First-principles data

ScMgB4 (space group P6/mmm) by r2SCAN -> electrical resistivity of a square nanowire 8 nm wide at 300 K (r2SCAN) 24.7 μΩ-cm